Calculations on Ca3Cu2O4Br2 [#139] with r2SCAN+U+rVV10 yield a total magnetic moment per atom of 0.00 μB per atom.
With r2SCAN+rVV10, we obtain for Ni6AlSi [#123] a total magnetic moment per atom of 0.15 μB per atom.
With r²SCAN, we obtain for RbBaF6 [#200] a total magnetic moment per atom of 0.00 μB per atom.
Calculations on Nb5Fe [#123] with r²SCAN yield a total magnetic moment per atom of 0.00 μB per atom.
With r2SCAN+rVV10, we obtain for LiInI4 [#14] a total magnetic moment per atom of 0.00 μB per atom.
Calculations on MoO3 [P31c] with HSE yield a total magnetic moment per atom of 0.00 μB per atom.
With r²SCAN, we obtain for PbBiSbTe [#160] a total magnetic moment per atom of 0.00 μB per atom.
Calculations on CoNi5Cu4 [#123] with MS1 yield a total magnetic moment per atom of 0.43 μB per atom.
Calculations on HfVTe4 [#164] (periodic 1/1 multilayer) with SCAN+rVV10 yield a total magnetic moment per atom of 0.21 μB per atom.
Calculations on SrCa7Mn8O21 [#1] with r2SCAN+U yield a total magnetic moment per atom of 0.81 μB per atom.
With r2SCAN+U, we obtain for Cs4K2CuSi2O8 [#136] a total magnetic moment per atom of 0.06 μB per atom.
Calculations on HfAl2Mn3 [P4/mmm] (+5.4% shear strain between [100] and [001]) with GGA-PBEsol yield a total magnetic moment per atom of 0.78 μB per atom.
Calculations on KNa2PuO5 [#71] with r2SCAN+U yield a total magnetic moment per atom of 0.00 μB per atom.
With DFT-LDA, we obtain for Cr2MoRh6Pt3 [#12] a total magnetic moment per atom of 0.35 μB per atom.
With r2SCAN+rVV10, we obtain for Li5Sr2Al5 [#187] a total magnetic moment per atom of 0.00 μB per atom.
With HSE06+D3(BJ), we obtain for PrHI2 [P63/mmc] a total magnetic moment per atom of 0.50 μB per atom.